Computed values

## Ba2Ir2In3Sn (Cm)
DFT-r2SCAN results
Im ε_inter at ħω = 3 eV: 11
Im ε_inter at ħω = 5 eV: 5.9

## La2Pd3ZnAl4 (P-4m2)
DFT-r2SCAN results
Im ε_inter at ħω = 3 eV: 6.4
Im ε_inter at ħω = 5 eV: 7.2

## Ag6AlF8 (P-3m1)
DFT-r2SCAN results
Im ε_inter at ħω = 0.5 eV: 0.03
Im ε_inter at ħω = 0.75 eV: 0.45
Im ε_inter at ħω = 1 eV: 2.9
Im ε_inter at ħω = 1.25 eV: 1.7
Im ε_inter at ħω = 1.5 eV: 0.61
Im ε_inter at ħω = 2 eV: 0.32

## BaMgGaSn2 (I-4m2)
DFT-r2SCAN results
Im ε_inter at ħω = 3 eV: 16
Im ε_inter at ħω = 5 eV: 5.4

## Ti8Al2C3N3 (P-3m1)
DFT-r2SCAN results
Im ε_inter at ħω = 3 eV: 14
Im ε_inter at ħω = 5 eV: 11

## Sc6Ti7Ni16 (Fm-3m)
DFT-r2SCAN results
Im ε_inter at ħω = 3 eV: 17
Im ε_inter at ħω = 5 eV: 7.7

## La2Cu4GaSn3 (P-4m2)
DFT-r2SCAN results
Im ε_inter at ħω = 0.5 eV: 51
Im ε_inter at ħω = 0.75 eV: 28
Im ε_inter at ħω = 1 eV: 18
Im ε_inter at ħω = 1.25 eV: 15
Im ε_inter at ħω = 1.5 eV: 18
Im ε_inter at ħω = 2 eV: 17

## Ca12Ag6Ga (Im-3)
DFT-r2SCAN results
Im ε_inter at ħω = 3 eV: 4.3
Im ε_inter at ħω = 5 eV: 2.5

## TiPdP (P-62m)
DFT-r2SCAN results
Im ε_inter at ħω = 3 eV: 15
Im ε_inter at ħω = 5 eV: 9.1

## V2RhIr9 (P4/mmm)
DFT-r2SCAN results
Im ε_inter at ħω = 3 eV: 24
Im ε_inter at ħω = 5 eV: 8.4

## Sn4BiSbTe2 (P2/m)
r2SCAN+rVV10 results
Im ε_inter at ħω = 0.5 eV: 10
Im ε_inter at ħω = 0.75 eV: 6.8
Im ε_inter at ħω = 1 eV: 35
Im ε_inter at ħω = 1.25 eV: 89
Im ε_inter at ħω = 1.5 eV: 48
Im ε_inter at ħω = 2 eV: 33

## SrCu6Sb4 (P-6)
DFT-r2SCAN results
Im ε_inter at ħω = 3 eV: 17
Im ε_inter at ħω = 5 eV: 6.7

## RuCu3Zn4 (P4/mmm)
DFT-r2SCAN results
Im ε_inter at ħω = 0.5 eV: 61
Im ε_inter at ħω = 0.75 eV: 57
Im ε_inter at ħω = 1 eV: 49
Im ε_inter at ħω = 1.25 eV: 27
Im ε_inter at ħω = 1.5 eV: 19
Im ε_inter at ħω = 2 eV: 22

## ZrPdAl2 (Cmcm)
DFT-r2SCAN results
Im ε_inter at ħω = 3 eV: 12
Im ε_inter at ħω = 5 eV: 12

## Sc3CSe2 (C2/m)
DFT-r2SCAN results
Im ε_inter at ħω = 3 eV: 7.8
Im ε_inter at ħω = 5 eV: 11

## Sc6Pt13In4 (Im-3m)
DFT-r2SCAN results
Im ε_inter at ħω = 3 eV: 14
Im ε_inter at ħω = 5 eV: 5.8